{"formula": "rhombohedral Pm₃TmS₆", "sg": "R-3, rhombohedral", "xc": "r2SCAN+rVV10 shifted to the HSE06 gap", "remark": "4f levels left out", "optical absorption edge at 1 μm⁻¹ (direct transitions only) [eV]": 3.62, "computed onset–gap separation (E_onset − E_gap) [eV]": 0.07, "optical absorption edge at 10 μm⁻¹ (direct transitions only) [eV]": 3.87, "direct-transition absorption coefficient α(589 nm) [per μm]": 0.00, "theoretical maximum power conversion efficiency of a 0.5 μm thick solar cell from direct absorption [%]": 0.7}
{"formula": "monoclinic InCr₂F₆", "sg": "C2, monoclinic", "xc": "r2SCAN+U shifted to the HSE06 gap", "optical absorption edge at 1 μm⁻¹ (direct transitions only) [eV]": 3.19, "computed onset–gap separation (E_onset − E_gap) [eV]": 0.02, "optical absorption edge at 10 μm⁻¹ (direct transitions only) [eV]": 4.92, "direct-transition absorption coefficient α(589 nm) [per μm]": 0.00, "theoretical maximum power conversion efficiency of a 0.5 μm thick solar cell from direct absorption [%]": 1.8}
{"formula": "orthorhombic RaZnOS", "sg": "Cmcm, orthorhombic", "xc": "r2SCAN shifted to the HSE06 gap", "optical absorption edge at 1 μm⁻¹ (direct transitions only) [eV]": 3.63, "computed onset–gap separation (E_onset − E_gap) [eV]": 0.33, "optical absorption edge at 10 μm⁻¹ (direct transitions only) [eV]": 4.34, "direct-transition absorption coefficient α(589 nm) [per μm]": 0.00, "theoretical maximum power conversion efficiency of a 0.5 μm thick solar cell from direct absorption [%]": 1.3}
{"formula": "C16H16O5", "sg": "P21", "xc": "r2SCAN+rVV10 shifted to the HSE06 gap", "optical absorption edge at 1 μm⁻¹ (direct transitions only) [eV]": 4.11, "computed onset–gap separation (E_onset − E_gap) [eV]": 0.04, "optical absorption edge at 10 μm⁻¹ (direct transitions only) [eV]": 4.12, "direct-transition absorption coefficient α(589 nm) [per μm]": 0.00, "theoretical maximum power conversion efficiency of a 0.5 μm thick solar cell from direct absorption [%]": 0.0}
{"formula": "triclinic C₁₄H₁₆N₆NiO₄S₂", "sg": "P-1, triclinic", "xc": "r2SCAN+rVV10 shifted to the HSE06 gap", "optical absorption edge at 1 μm⁻¹ (direct transitions only) [eV]": 4.10, "computed onset–gap separation (E_onset − E_gap) [eV]": 0.11, "optical absorption edge at 10 μm⁻¹ (direct transitions only) [eV]": 5.12, "direct-transition absorption coefficient α(589 nm) [per μm]": 0.00, "theoretical maximum power conversion efficiency of a 0.5 μm thick solar cell from direct absorption [%]": 0.0}
{"formula": "monoclinic ordered NaIn₀.₅Ga₀.₅Br₂", "sg": "P2/m, monoclinic", "xc": "r2SCAN+rVV10 shifted to the HSE06 gap", "optical absorption edge at 1 μm⁻¹ (direct transitions only) [eV]": 3.32, "computed onset–gap separation (E_onset − E_gap) [eV]": 0.31, "optical absorption edge at 10 μm⁻¹ (direct transitions only) [eV]": 3.78, "direct-transition absorption coefficient α(589 nm) [per μm]": 0.00, "theoretical maximum power conversion efficiency of a 0.5 μm thick solar cell from direct absorption [%]": 1.9}
{"formula": "rhombohedral BaHgO₂", "sg": "R-3m, rhombohedral", "xc": "r2SCAN shifted to the HSE06 gap", "optical absorption edge at 1 μm⁻¹ (direct transitions only) [eV]": 4.09, "computed onset–gap separation (E_onset − E_gap) [eV]": 0.11, "optical absorption edge at 10 μm⁻¹ (direct transitions only) [eV]": 4.55, "direct-transition absorption coefficient α(589 nm) [per μm]": 0.00, "theoretical maximum power conversion efficiency of a 0.5 μm thick solar cell from direct absorption [%]": 0.0}
{"formula": "orthorhombic Cs₂LiGeBr₅", "sg": "Cmc2₁, orthorhombic", "xc": "r2SCAN+rVV10 shifted to the HSE06 gap", "optical absorption edge at 1 μm⁻¹ (direct transitions only) [eV]": 3.65, "computed onset–gap separation (E_onset − E_gap) [eV]": 0.33, "optical absorption edge at 10 μm⁻¹ (direct transitions only) [eV]": 4.45, "direct-transition absorption coefficient α(589 nm) [per μm]": 0.00, "theoretical maximum power conversion efficiency of a 0.5 μm thick solar cell from direct absorption [%]": 0.6}
{"formula": "tetragonal YAg₅Cl₈", "sg": "I-4, tetragonal", "xc": "r2SCAN shifted to the HSE06 gap", "optical absorption edge at 1 μm⁻¹ (direct transitions only) [eV]": 4.03, "computed onset–gap separation (E_onset − E_gap) [eV]": 0.72, "optical absorption edge at 10 μm⁻¹ (direct transitions only) [eV]": 4.95, "direct-transition absorption coefficient α(589 nm) [per μm]": 0.00, "theoretical maximum power conversion efficiency of a 0.5 μm thick solar cell from direct absorption [%]": 0.1}
{"formula": "monoclinic C₁₁H₁₁F₂NO₃", "sg": "P2₁, monoclinic", "xc": "r2SCAN+rVV10 shifted to the HSE06 gap", "optical absorption edge at 1 μm⁻¹ (direct transitions only) [eV]": 4.93, "computed onset–gap separation (E_onset − E_gap) [eV]": 0.00, "optical absorption edge at 10 μm⁻¹ (direct transitions only) [eV]": 4.97, "direct-transition absorption coefficient α(589 nm) [per μm]": 0.00, "theoretical maximum power conversion efficiency of a 0.5 μm thick solar cell from direct absorption [%]": 0.0}
{"formula": "rhombohedral Ba₂CuO₂Br", "sg": "R-3m, rhombohedral", "xc": "r2SCAN+rVV10 shifted to the HSE06 gap", "optical absorption edge at 1 μm⁻¹ (direct transitions only) [eV]": 3.91, "computed onset–gap separation (E_onset − E_gap) [eV]": 0.09, "optical absorption edge at 10 μm⁻¹ (direct transitions only) [eV]": 4.63, "direct-transition absorption coefficient α(589 nm) [per μm]": 0.00, "theoretical maximum power conversion efficiency of a 0.5 μm thick solar cell from direct absorption [%]": 0.1}
{"formula": "monoclinic C₄H₁₂Cl₄S₂Sn", "sg": "P2₁/c, monoclinic", "xc": "r2SCAN+rVV10 shifted to the HSE06 gap", "optical absorption edge at 1 μm⁻¹ (direct transitions only) [eV]": 4.13, "computed onset–gap separation (E_onset − E_gap) [eV]": 0.30, "optical absorption edge at 10 μm⁻¹ (direct transitions only) [eV]": 4.40, "direct-transition absorption coefficient α(589 nm) [per μm]": 0.00, "theoretical maximum power conversion efficiency of a 0.5 μm thick solar cell from direct absorption [%]": 0.0}
{"formula": "trigonal Ra₃CoNb₂O₉", "sg": "P-3m1, trigonal", "xc": "r2SCAN+U shifted to the HSE06 gap", "optical absorption edge at 1 μm⁻¹ (direct transitions only) [eV]": 4.01, "computed onset–gap separation (E_onset − E_gap) [eV]": 0.36, "optical absorption edge at 10 μm⁻¹ (direct transitions only) [eV]": 4.43, "direct-transition absorption coefficient α(589 nm) [per μm]": 0.00, "theoretical maximum power conversion efficiency of a 0.5 μm thick solar cell from direct absorption [%]": 0.0}
{"formula": "trigonal AcCrTeO₆", "sg": "P312, trigonal", "xc": "r2SCAN+U shifted to the HSE06 gap", "optical absorption edge at 1 μm⁻¹ (direct transitions only) [eV]": 4.64, "computed onset–gap separation (E_onset − E_gap) [eV]": 0.54, "optical absorption edge at 10 μm⁻¹ (direct transitions only) [eV]": 5.31, "direct-transition absorption coefficient α(589 nm) [per μm]": 0.00, "theoretical maximum power conversion efficiency of a 0.5 μm thick solar cell from direct absorption [%]": 0.0}
{"formula": "rhombohedral MgTiF₆", "sg": "R-3, rhombohedral", "xc": "r2SCAN shifted to the HSE06 gap", "optical absorption edge at 1 μm⁻¹ (direct transitions only) [eV]": 7.06, "computed onset–gap separation (E_onset − E_gap) [eV]": 0.03, "optical absorption edge at 10 μm⁻¹ (direct transitions only) [eV]": 7.24, "direct-transition absorption coefficient α(589 nm) [per μm]": 0.00, "theoretical maximum power conversion efficiency of a 0.5 μm thick solar cell from direct absorption [%]": 0.0}